Calculated properties

BaCaCuGe (R3m)
functional: HSE06
calculated bandgap: 0.00 eV

Hf$_{2}$CrN$_{3}$ (Immm), (001)-oriented surface, film thickness 4.6 Å
functional: PBEsol+DMFT
max. long-lived d moment (PM state): 2.854 Bohr magnetons
highest instantaneous on-site magnetic moment of the d electrons: 3.143 Bohr magnetons

CrVO4-type vanadium(III) phosphate, at a temperature of 300 K
functional: r2SCAN+U
median free path ℓ of the phonons that carry heat: 46 nm
median group velocity v$_{g}$ of the heat carriers: 4.0 km/s
median relaxation time of heat-carrying phonons: 10 ps

BaLaFeTiO6 (F-43m)
functional: r2SCAN+U
E(VB) − E(VB−1) in the spin channel of the valence-band maximum: 0.00 eV

CsTlCaBrI3 (Imm2)
functional: r2SCAN
lowest zone-center optical phonon frequency (negative if imaginary): -30.86 cm⁻¹

CsRbS (P4/nmm)
functional: r2SCAN+SOC
energy separation of the spin-split valence bands: 0.00 meV
α (VB spin splitting): 0.00 eV Å
conduction-band spin splitting: 0.00 meV
conduction-band spin-splitting coefficient α: 0.00 eV Å

La$_{6}$Sb$_{5}$Se (C2/m)
functional: r2SCAN+rVV10
mean Bader charge on lanthanum atoms: 1.60 e
mean Bader charge on antimony atoms: -1.63 e
mean Bader charge on selenium atoms: -1.41 e

Sr6GeN2Se (Pmn21), temperature: 600, bands: hse06, carriers: holes, doping: 19
functional: strained cells' stresses (r2SCAN)
longitudinal modulus M passed to AMSET: 90 GPa